r²SCAN run on Ag1 Cd1 O7 Sb2 in P-4m2, #115 finished: total magnetic moment per atom = 0.00 μB per atom
r2SCAN+rVV10 run on La2MnC6Sb in R3m finished: total magnetic moment per atom = 0.00 μB per atom